| Compound | Symmetry | Theory | Theoretical least direct gap [eV] | Theoretical band gap with spin-orbit coupling [eV] |
|---|---|---|---|---|
| Ba3SrO4 | R-3m | HSE | 3.58 | 3.54 |